Calculated properties

| formula | space group | case | method | electrons' deformation potential [eV] |
|---|---|---|---|---|
| barium lead oxide (Ba2Pb3O8) | C2/m | temperature: 900, bands: hse06, carriers: electrons, doping: 19 | strained cells' levels (r²SCAN, without spin-orbit coupling) | 3.0 |
| Ge2SbScTe6 | R3 | temperature: 600, bands: hse06, carriers: electrons, doping: 19 | strained cells' levels (r²SCAN, without spin-orbit coupling) | 0.5 |